Calculated properties

PBE+U gives Ba3Mn2MoO9 [#194] (remark: another spin order may be lower) a magnetic moment per formula unit of 8.00 μB.
hybrid DFT (HSE06) predicts that Li4MgSeS2 [I-4m2] has a magnetic moment per formula unit of 0.00 μB.
DFT (r2SCAN) predicts that Au2Sn3 [#194] has a total spin moment of 0.00 μB/formula unit.
DFT (LDA) predicts that L10 NiFe [#123] has a magnetic moment of 3.11 μB per formula unit.
DFT (r2SCAN) predicts that Cu2ZnPdO4 [C2/c] has a total spin moment of 0.00 μB/formula unit.
DFT (r2SCAN) gives Y12Cu5Sb [#71] a total magnetic moment of 0.00 μB/formula unit.
DFT-PBE gives RbClO4 [#141] a total magnetic moment per formula unit of 0.00 μB.
DFT-PBEsol gives Na3VBr6 [#5] a magnetic moment of 2.0 μB/formula unit.
DFT-PBEsol predicts that TiMnPb [P63/mmc] (remark: doubtful; another spin order may be lower) has a net moment of 2.18 μB per formula unit.
DFT (r2SCAN) predicts that KYI3 [P6322] has a total spin moment per formula unit of 0.00 μB.
DFT (r2SCAN) gives BiMg2O2(PO4) [#62] a magnetic moment per formula unit of 0.00 μB.
optB88-vdW predicts that hexagonal Mn5Si3 [P63/mcm] (remark: in its own antiferromagnetic order) has a net magnetic moment of 0.00 μB/formula unit.